{"compound": "glassy B56H44 (density 1.771 g/cm³)", "method": "r²SCAN+rVV10", "remark": "a learned potential made the glass; the glass is under strong stress; this method failed its lab check; its conductivities tend to be low", "Allen-Feldman thermal conductivity at 100 K [W m-1 K-1]": 0.299, "Allen-Feldman thermal conductivity at 150 K [W m-1 K-1]": 0.418, "Allen-Feldman thermal conductivity at 200 K [W m-1 K-1]": 0.532, "Allen-Feldman thermal conductivity at 250 K [W m-1 K-1]": 0.644, "Allen-Feldman thermal conductivity at 400 K [W m-1 K-1]": 0.906, "Allen-Feldman thermal conductivity at 500 K [W m-1 K-1]": 1.01}